Computed values

We ran r2SCAN+rVV10 on Y5PSe5 in C2/m and found that its electrons per atom (filled shells, Y 4d) is 2.0, its electrons per atom (filled shells, P 3p) is 4.0, its band centre from the Fermi level (filled shells, P 3p) is -3.47 eV, its electrons per atom (filled shells, Se 4p) is 4.7 and its band centre from the Fermi level (filled shells, Se 4p) is -4.23 eV.

We ran DFT (r2SCAN) on CaCo2PtSi2 in Imma and found that its electrons per atom (filled shells, Co 3d) is 8.1, its band centre from the Fermi level (filled shells, Co 3d) is -1.77 eV, its electrons per atom (filled shells, Pt 5d) is 9.1, its band centre from the Fermi level (filled shells, Pt 5d) is -4.22 eV, its electrons per atom (filled shells, Si 3p) is 3.1 and its band centre from the Fermi level (filled shells, Si 3p) is -4.40 eV.

When Zr6Fe7 in R-3m is calculated with DFT (r2SCAN), the electrons per atom (filled shells, Zr 4d) is 3.2, the band centre from the Fermi level (filled shells, Zr 4d) is -1.84 eV, the electrons per atom (filled shells, Fe 3d) is 6.7 and the band centre from the Fermi level (filled shells, Fe 3d) is -2.47 eV.

We ran r2SCAN+rVV10 on C10H15N3O2 in P2/c and found that its electrons per atom (filled shells, N 2p) is 3.0 and its band centre from the valence band top (filled shells, N 2p) is -6.48 eV.

We ran DFT (r2SCAN) on LaFeNi in Imma and found that its electrons per atom (filled shells, Fe 3d) is 6.7 and its band centre from the Fermi level (filled shells, Fe 3d) is -2.66 eV.

When ScTiCoNi in F-43m is calculated with DFT (r2SCAN), the electrons per atom (filled shells, Sc 3d) is 2.0, the band centre from the Fermi level (filled shells, Sc 3d) is -2.44 eV, the electrons per atom (filled shells, Ti 3d) is 2.9, the band centre from the Fermi level (filled shells, Ti 3d) is -2.12 eV, the electrons per atom (filled shells, Co 3d) is 7.8 and the band centre from the Fermi level (filled shells, Co 3d) is -2.45 eV.

When Ba2PaWO6 in Fm-3m is calculated with r2SCAN+U, the electrons per atom (filled shells, W 5d) is 3.9, the band centre from the valence band top (filled shells, W 5d) is -3.28 eV, the electrons per atom (filled shells, O 2p) is 4.9 and the band centre from the valence band top (filled shells, O 2p) is -4.53 eV.

We ran DFT (r2SCAN) on Ti4Ir3Zn in Fmmm and found that its electrons per atom (filled shells, Ti 3d) is 2.9, its band centre from the Fermi level (filled shells, Ti 3d) is -2.53 eV, its electrons per atom (filled shells, Ir 5d) is 8.0, its band centre from the Fermi level (filled shells, Ir 5d) is -3.71 eV, its electrons per atom (filled shells, Zn 3d) is 9.9 and its band centre from the Fermi level (filled shells, Zn 3d) is -7.70 eV.

When Sc8Co2Sn in C2/m is calculated with DFT (r2SCAN), the electrons per atom (filled shells, Sn 5p) is 3.6 and the band centre from the Fermi level (filled shells, Sn 5p) is -2.54 eV.

We ran DFT (r2SCAN) on ScZrIrCu in F-43m and found that its electrons per atom (filled shells, Sc 3d) is 1.9, its band centre from the Fermi level (filled shells, Sc 3d) is -2.62 eV, its electrons per atom (filled shells, Zr 4d) is 3.1, its band centre from the Fermi level (filled shells, Zr 4d) is -2.73 eV, its electrons per atom (filled shells, Ir 5d) is 8.0 and its band centre from the Fermi level (filled shells, Ir 5d) is -3.27 eV.

When BaSrRhIn in R3m is calculated with r2SCAN+rVV10, the electrons per atom (filled shells, In 5p) is 2.4 and the band centre from the Fermi level (filled shells, In 5p) is -2.21 eV.

When Pt2CuSn in Pmmn is calculated with DFT (r2SCAN), the electrons per atom (filled shells, Pt 5d) is 9.1, the band centre from the Fermi level (filled shells, Pt 5d) is -3.63 eV, the electrons per atom (filled shells, Cu 3d) is 9.8, the band centre from the Fermi level (filled shells, Cu 3d) is -2.77 eV, the electrons per atom (filled shells, Sn 5s) is 1.4 and the band centre from the Fermi level (filled shells, Sn 5s) is -8.88 eV.

When AlPNCl5 in P-1 is calculated with r2SCAN+rVV10, the electrons per atom (filled shells, Cl 3p) is 5.3 and the band centre from the valence band top (filled shells, Cl 3p) is -1.99 eV.

We ran DFT (r2SCAN) on Ca5Au2N4 in P4/ncc and found that its electrons per atom (filled shells, Au 5d) is 9.4, its band centre from the valence band top (filled shells, Au 5d) is -4.42 eV, its electrons per atom (filled shells, N 2p) is 4.7 and its band centre from the valence band top (filled shells, N 2p) is -1.68 eV.

We ran DFT (r2SCAN) on SrAu4Ga8Si in P4mm and found that its electrons per atom (filled shells, Au 5d) is 9.5, its band centre from the Fermi level (filled shells, Au 5d) is -5.67 eV, its electrons per atom (filled shells, Ga 4s) is 1.2, its band centre from the Fermi level (filled shells, Ga 4s) is -6.32 eV, its electrons per atom (filled shells, Ga 4p) is 2.1 and its band centre from the Fermi level (filled shells, Ga 4p) is -3.89 eV.

We ran DFT (r2SCAN) on WMo9 in P4/mmm and found that its electrons per atom (filled shells, W 5d) is 4.8, its band centre from the Fermi level (filled shells, W 5d) is -3.11 eV, its electrons per atom (filled shells, Mo 4d) is 5.1 and its band centre from the Fermi level (filled shells, Mo 4d) is -2.98 eV.

When Y4Pd3Ag in Pmm2 is calculated with DFT (r2SCAN), the electrons per atom (filled shells, Y 4d) is 1.9, the band centre from the Fermi level (filled shells, Y 4d) is -2.07 eV, the electrons per atom (filled shells, Pd 4d) is 9.3, the band centre from the Fermi level (filled shells, Pd 4d) is -3.36 eV, the electrons per atom (filled shells, Ag 4d) is 9.7 and the band centre from the Fermi level (filled shells, Ag 4d) is -5.62 eV.

We ran DFT (r2SCAN) on HfNbMoAl in F-43m and found that its electrons per atom (filled shells, Hf 5d) is 3.0, its band centre from the Fermi level (filled shells, Hf 5d) is -2.26 eV, its electrons per atom (filled shells, Nb 4d) is 4.3, its band centre from the Fermi level (filled shells, Nb 4d) is -2.00 eV, its electrons per atom (filled shells, Mo 4d) is 5.3 and its band centre from the Fermi level (filled shells, Mo 4d) is -1.96 eV.

When Hf4NiCuSb2 in Pm is calculated with DFT (r2SCAN), the electrons per atom (filled shells, Sb 5s) is 1.4, the band centre from the Fermi level (filled shells, Sb 5s) is -10.64 eV, the electrons per atom (filled shells, Sb 5p) is 3.7 and the band centre from the Fermi level (filled shells, Sb 5p) is -4.03 eV.

We ran r2SCAN+rVV10 on K3CeCu2Cl9 in C2/m and found that its electrons per atom (filled shells, K 3p) is 6.0, its band centre from the Fermi level (filled shells, K 3p) is -13.76 eV, its electrons per atom (filled shells, Ce 5d) is 1.8, its electrons per atom (filled shells, Ce 4f) is 1.4 and its electrons per atom (filled shells, Cu 3d) is 9.6.

When ZrMnFeP2 in I-4m2 is calculated with DFT (r2SCAN), the electrons per atom (filled shells, Zr 4d) is 3.1, the band centre from the Fermi level (filled shells, Zr 4d) is -3.20 eV, the electrons per atom (filled shells, Mn 3d) is 6.2, the band centre from the Fermi level (filled shells, Mn 3d) is -2.02 eV, the electrons per atom (filled shells, Fe 3d) is 7.1 and the band centre from the Fermi level (filled shells, Fe 3d) is -2.15 eV.

When Ti2NbAuN in P4/mmm is calculated with DFT (r2SCAN), the electrons per atom (filled shells, N 2p) is 4.1 and the band centre from the Fermi level (filled shells, N 2p) is -5.68 eV.

We ran r2SCAN+U on Mn5SnO8 in P1 and found that its electrons per atom (filled shells, O 2p) is 5.1 and its band centre from the valence band top (filled shells, O 2p) is -4.50 eV.

When BaZnIn2Ge in Imm2 is calculated with DFT (r2SCAN), the electrons per atom (filled shells, Ba 5p) is 6.0, the band centre from the Fermi level (filled shells, Ba 5p) is -14.16 eV, the electrons per atom (filled shells, Zn 3d) is 10, the band centre from the Fermi level (filled shells, Zn 3d) is -7.51 eV, the electrons per atom (filled shells, In 5s) is 1.2 and the band centre from the Fermi level (filled shells, In 5s) is -6.08 eV.

When Y3Bi2Se in Immm is calculated with r2SCAN+rVV10, the electrons per atom (filled shells, Y 4d) is 2.0, the electrons per atom (filled shells, Bi 6s) is 1.6, the band centre from the Fermi level (filled shells, Bi 6s) is -11.50 eV, the electrons per atom (filled shells, Bi 6p) is 3.9, the band centre from the Fermi level (filled shells, Bi 6p) is -2.92 eV and the electrons per atom (filled shells, Se 4p) is 4.7.

When CsSnIBr2 perovskite in P4/mmm is calculated with r2SCAN+rVV10, the electrons per atom (filled shells, Cs 5p) is 6.0, the band centre from the valence band top (filled shells, Cs 5p) is -9.69 eV, the electrons per atom (filled shells, Sn 5s) is 1.9, the band centre from the valence band top (filled shells, Sn 5s) is -6.71 eV, the electrons per atom (filled shells, Sn 5p) is 1.6 and the electrons per atom (filled shells, I 5p) is 5.4.

When SrCuAl in P4/nmm is calculated with DFT (r2SCAN), the electrons per atom (filled shells, Cu 3d) is 9.8, the band centre from the Fermi level (filled shells, Cu 3d) is -3.30 eV, the electrons per atom (filled shells, Al 3p) is 2.7 and the band centre from the Fermi level (filled shells, Al 3p) is -2.76 eV.

When Sr3Ag2As4 in C2/m is calculated with r2SCAN+rVV10, the electrons per atom (filled shells, Ag 4d) is 9.8, the band centre from the Fermi level (filled shells, Ag 4d) is -5.31 eV, the electrons per atom (filled shells, As 4s) is 1.8, the band centre from the Fermi level (filled shells, As 4s) is -10.79 eV, the electrons per atom (filled shells, As 4p) is 4.2 and the band centre from the Fermi level (filled shells, As 4p) is -2.71 eV.

We ran DFT (r2SCAN) on Ra2BiCmO6 in C2/m and found that its electrons per atom (filled shells, Cm 5f) is 7.1, its band centre from the valence band top (filled shells, Cm 5f) is -1.17 eV, its electrons per atom (filled shells, O 2p) is 5.1 and its band centre from the valence band top (filled shells, O 2p) is -2.71 eV.

We ran DFT (r2SCAN) on YRh3Ge2 in Imma and found that its electrons per atom (filled shells, Ge 4p) is 2.8 and its band centre from the Fermi level (filled shells, Ge 4p) is -4.24 eV.

We ran r2SCAN+rVV10 on C12H12CdN4O5S in P-1 and found that its electrons per atom (filled shells, Cd 4d) is 10, its band centre from the valence band top (filled shells, Cd 4d) is -6.21 eV, its electrons per atom (filled shells, C 2p) is 2.6, its band centre from the valence band top (filled shells, C 2p) is -4.78 eV, its electrons per atom (filled shells, O 2p) is 4.8 and its band centre from the valence band top (filled shells, O 2p) is -3.26 eV.

When Pd3AuSn in Cmcm is calculated with DFT (r2SCAN), the electrons per atom (filled shells, Pd 4d) is 9.4, the band centre from the Fermi level (filled shells, Pd 4d) is -2.65 eV, the electrons per atom (filled shells, Au 5d) is 9.7, the band centre from the Fermi level (filled shells, Au 5d) is -4.51 eV, the electrons per atom (filled shells, Sn 5s) is 1.4 and the band centre from the Fermi level (filled shells, Sn 5s) is -7.81 eV.